When Cl$_3$La$_3$N$_2$ in Cmcm, No. 63 is calculated with r²SCAN+rVV10, the energy separation ΔE to the next valence band is 0.00 eV.
We ran r²SCAN+rVV10 on Bi$_5$InSr$_2$ in I4/mmm, No. 139 and found that its occupied Bi 6p band center relative to the Fermi level is -2.48 eV.
We ran r²SCAN+rVV10 on a-HfSrZrO$_x$ (Hf:Sr:Zr = 70:19:11) (remark: a learned potential made the glass) and found that its phonon heat capacity C$_v$(500 K) in the harmonic approximation is 0.350 J/(g K) and its phonon heat capacity C$_v$(600 K) in the harmonic approximation is 0.361 J/(g K).
When CoRu$_3$ in P$\bar{6}$m2, No. 187 is calculated with r2SCAN meta-GGA, the shear modulus of elasticity is 161 GPa and the Young's modulus is 408 GPa.
We ran r2SCAN meta-GGA on SrAlF$_5$ (strontium aluminum fluoride) in P2$_1$/c, No. 14 and found that its formation enthalpy is -4.1 eV/atom.
When As$_4$La$_8$P$_3$S in R$\bar{3}$m, No. 166 is calculated with r²SCAN+rVV10, the optical reflectivity R at 450 nm is 30 %, the optical reflectivity R at 550 nm is 30 %, the optical reflectivity R at 633 nm is 33 % and the optical reflectivity R at 650 nm is 33 %.
We ran HSE06+D3(BJ) on perfluoronaphthalene (C$_{10}$F$_8$) (remark: doubtful: it includes the strain energy of another functional's geometry) and found that its formation enthalpy is -0.8 eV/atom.
When ClLa$_4$P$_3$ in Cmmm, No. 65 is calculated with r²SCAN+rVV10, the volume-normalised absorption cross-section of a small spherical particle in water over 400–700 nm is 11 μm²/μm³ and the volume-normalised absorption cross-section of a small spherical particle in water over 700–1350 nm is 20 μm²/μm³.
When the (110) surface plane of CaCuO$_2$ in Cmmm, No. 65 (t$_{film}$ = 13.5 Å) is calculated with r2SCAN meta-GGA, the work function is 5.8 eV.
When the random-alloy phase of Ta$_{0.5}$Nb$_{0.5}$Ge$_2$ in P6$_2$22, No. 180 is calculated with r2SCAN meta-GGA, the mean separation between nearest-neighbor tantalum and germanium atoms is 2.80 Å and the mean separation between nearest-neighbor niobium and germanium atoms is 2.79 Å.
When Ag$_2$CrF$_5$ in Immm, No. 71 is calculated with r²SCAN+U, the lattice vibrational free energy at 50 K is 44 meV/atom, the lattice vibrational free energy at 100 K is 40 meV/atom, the lattice vibrational free energy at 200 K is 23 meV/atom, the lattice vibrational free energy at 298 K is -3 meV/atom, the lattice vibrational free energy at 600 K is -124 meV/atom and the lattice vibrational free energy at 1000 K is -342 meV/atom.
When AsGaSZn in R3m, No. 160 is calculated with r2SCAN meta-GGA, the maximum longitudinal piezoelectric coefficient e$_{33}$* is 0.15 C m⁻², the longitudinal d$_{max}$ is 1.3 pC/N, the maximum shear piezoelectric charge constant is 2.1 pC/N, the hydrostatic charge coefficient d$_h$ (absolute value) is 0.8 pC/N, the maximum g$_{33}$ over all directions is 12.8 mV m/N and the largest squared electromechanical coupling coefficient for thickness vibration is 0.2 %.
When Ag$_4$Cu in P4/nmm, No. 129 is calculated with r2SCAN meta-GGA, the partial DOS of Cu 3d states at E$_F$ per eV and Cu atom is 0.082 and the partial DOS of Ag 4d states at E$_F$ per eV and Ag atom is 0.039.
We ran DFT (PBEsol) on Pd3LiAg2O6 in P2/m and found that its K$_0$ is 124 GPa.
When a neutral magnesium-on-platinum antisite (site 3 of 5) in AgMg$_3$Pt$_{12}$ in P4/mmm, No. 123 (relative to the pure elements, supercell of 32 atoms) is calculated with HSE06 hybrid DFT (remark: doubtful: it includes the strain energy of another functional's geometry), the energy of formation is -0.9 eV.
We ran r²SCAN+rVV10 on PtSnS4 in C2/m (at 300 K) and found that its κ$_L$ is 28 W m-1 K-1, its lattice thermal conductivity κ$_l$ in the absence of isotopic disorder is 29 W m-1 K-1, its lattice contribution to the thermal conductivity with 100 nm grains is 12 W m-1 K-1, its lattice heat diffusivity is 16 mm²/s, its C$_V$ is 1.76 MJ/(m³ K) and its heat-capacity-weighted anharmonic phonon linewidth as a percentage of frequency is 0.65.
We ran DFT (PBEsol) on the (11-20) surface of Ca2Ni3CuSi2 in P3m1 (4.0 Å film) and found that its surface formation energy is 1.5 J/m^2.
We ran r2SCAN meta-GGA on PRh$_3$Sr$_3$ in C2/m, No. 12 and found that its partial DOS of Sr 4d states at E$_F$ per eV and Sr atom is 0.32, its partial DOS of Rh 4d states at E$_F$ per eV and Rh atom is 0.47 and its partial DOS of P 3p states at E$_F$ per eV and P atom is 0.24.
When Bi$_2$IrO$_8$Y in Cmmm, No. 65 is calculated with r2SCAN meta-GGA, the theoretical bandgap is 0.0 eV.
When VCo4Zn3 in I4/mmm is calculated with r2SCAN meta-GGA, the mean atomic volume is 12 Å3/atom.
We ran r²SCAN+rVV10 on Sb-121 Moessbauer spectrometry of CsIr$_2$Sb$_2$ in I4/mmm, No. 139 and found that its Sb Mössbauer shift δ (w.r.t. InSb) is 0.82 mm/s, its quadrupolar coupling constant at the Sb nucleus is 4.59 mm/s, its principal EFG component V$_{zz}$ at the Sb site is -10.5 ×10²¹ V/m² and its Sb quadrupolar asymmetry parameter η$_Q$ is 0.00.
We ran r²SCAN+rVV10 on a-TiHfNbSiO$_x$ (Ti:Hf:Nb:Si = 64:14:13:9) (remark: a learned potential made the glass) and found that its ρ is 4.713 g/cm³, its Young's modulus is 120.958 GPa, its average cation coordination number is 5.615, its average bond length is 1.956 Å and its E$_{form}$ is -3.252 eV/atom.
We ran r2SCAN meta-GGA on FrRu(SO4)2 in C2/m and found that its principal EFG component V$_{zz}$ at the S site is -2.39 ×10²¹ V/m², its S quadrupolar asymmetry parameter η$_Q$ is 0.11, its absolute value of eQV_zz/h at the sulfur nucleus is 4.01 MHz and its highest nuclear quadrupole resonance frequency of sulfur is 2.01 MHz.
We ran r²SCAN with HSE06's shift on a-Ge–Te–Se (44 at.% Ge, 24 at.% Te and 32 at.% Se) (remark: a learned potential made the glass; this method failed a lab check: Tauc gap, between like materials) and found that its theoretical E$_{Tauc}$ is 0.733 eV.